Calculated properties

We ran rev-vdW-DF2 on a sheet of ZrSSe in #12 (1L) and found that its cleavage energy E_cl is 0.31 J/m^2.
When L12 TiZn3 is calculated with PBEsol (remark: without LO-TO splitting), the highest Γ-point phonon frequency is 265 cm-1.
We ran r2SCAN+rVV10 on K4S3Cl2 in #31 and found that its magnetic moment is 0.00 μB per atom.
We ran PBE on Pu7Mg5B6 in P31m and found that its volume per atom is 17.7 Å3/atom.
We ran r²SCAN on InNbO3 in #160 and found that its electron density-of-states effective mass is 4.61 mₑ, its m*_e along the lightest axis is 1.62 mₑ, its largest principal value of the conduction-band effective mass tensor is 1.80 mₑ, its energy of the next band above the CBM at the same k-point, relative to the CBM is 0.35 eV, its valence-band DOS effective mass is 1.81 mₑ and its m_h* along the lightest direction is 0.52 mₑ.
We ran PET-MAD-S 1.6 (machine-learned potential) on WMoCSi in #156 and found that its Hill shear modulus is 138.1 GPa, its aggregate Young's modulus Y (VRH) is 352.0 GPa, its c11 is 408.5 GPa, its c12 is 134.0 GPa, its c13 is 215.9 GPa and its c33 is 401.2 GPa.
When TlYBr4 in #13 is calculated with r2SCAN+rVV10, the volume per atom is 34.7 Å3/atom.
When MgBe2P2 in #164 is calculated with DD-r2SCANH, the excess of the smallest direct bandgap over the fundamental bandgap at the DD-r2SCANH level is 2.14 eV.